Calculated properties

DyMn3Si (P4/nmm)
functional: r2SCAN
remark: 4f moments left out; the magnetic order is undecided
magnetic moment: 3.44 μB per formula unit

TlSb2O6 (P-31m)
functional: r2SCAN
magnetic moment: 0.00 μB per formula unit

PrP3O9 (praseodymium metaphosphate) (C222_1)
functional: r2SCAN0
remark: 4f moments left out
magnetic moment: 0.00 μB per formula unit

Ga4Zr3O12 (C2/m)
functional: r2SCAN
magnetic moment: 0.00 μB per formula unit

Li4RuH5 (I4/m)
functional: r2SCAN
magnetic moment: 0.00 μB per formula unit

FeCoSi2 (P2_1)
functional: r2SCAN
magnetic moment: 1.05 μB per formula unit

MgCuSn (P4/nmm)
functional: PBEsol
magnetic moment: 0.00 μB per formula unit

NiAsO3 (P-1)
functional: r2SCAN+U
magnetic moment: 0.00 μB per formula unit

FeSe (P63/mmc)
functional: LDA
remark: other calculations of this phase find no net moment
magnetic moment: 1.91 μB per formula unit

Cu2GaFeO4 (P-6m2)
functional: HSE06
remark: another spin order may be lower
magnetic moment: 5.00 μB per formula unit

CoMoF7 (P-3)
functional: r2SCAN+U+rVV10
magnetic moment: 0.00 μB per formula unit

Gd3EuB24 (P4/mmm)
functional: PBE+U
magnetic moment: 0.22 μB per formula unit

Ti5Co2NiC5 (Pmma)
functional: PBEsol
remark: the magnetic order is undecided
magnetic moment: 3.60 μB per formula unit

La2Co4Al (P-6m2)
functional: r2SCAN
remark: the magnetic order is undecided
magnetic moment: 0.00 μB per formula unit

Zr2PtIn8 (P4/mmm)
functional: r2SCAN
magnetic moment: 0.00 μB per formula unit

NaNiPu2S4 (Cmcm)
functional: r2SCAN
magnetic moment: 9.00 μB per formula unit

Th2Hf2Cu2O (I4/mmm)
functional: r2SCAN
remark: the magnetic order is undecided
magnetic moment: 1.1 μB per formula unit

RuPdPt2 (P4/mmm)
functional: r2SCAN
magnetic moment: 0.00 μB per formula unit

Ca10AlTi8TaSi10O50 (P-1)
functional: r2SCAN+U
magnetic moment: 0.00 μB per formula unit

Rb2La2USe6 (C2/m)
functional: r2SCAN+rVV10
magnetic moment: 0.00 μB per formula unit

LaCoSi (P4/nmm)
functional: PBEsol
remark: the magnetic order is undecided
magnetic moment: 0.27 μB per formula unit

Mn3Pd2PtNi6 (C2/m)
functional: HSE06
remark: doubtful: the cell isn't fully relaxed; another spin order may be lower
magnetic moment: 18.40 μB per formula unit

CaBi4S7 (C2/m)
functional: r2SCAN+rVV10
magnetic moment: 0.00 μB per formula unit

rock-salt ZnS (Fm-3m)
functional: r2SCAN
magnetic moment: 0.00 μB per formula unit

ScNiZn3Bi4 (R3m)
functional: r2SCAN+rVV10
magnetic moment: 0.00 μB per formula unit

ZrTeSe (P3m1)
functional: r2SCAN+rVV10
magnetic moment: 0.00 μB per formula unit

EuNi2Ge4 (Fddd)
functional: PBE+U
remark: another spin order may be lower
magnetic moment: 7.08 μB per formula unit

LiNb6O12 (P-1)
functional: r2SCAN
remark: the magnetic order is undecided
magnetic moment: 0.21 μB per formula unit

Cs3Fe2Br8 (C2/m)
functional: r2SCAN+U+rVV10
magnetic moment: 0.00 μB per formula unit

Sc5Sn3 (P6_3/mcm)
functional: r2SCAN
remark: the magnetic order is undecided
magnetic moment: 0.00 μB per formula unit

TiWCrCo5 (Amm2)
functional: r2SCAN
remark: doubtful; another spin order may be lower
magnetic moment: 2.10 μB per formula unit

Na2HfVO4 (P4/mmm)
functional: LDA
remark: another spin order may be lower
magnetic moment: 1.87 μB per formula unit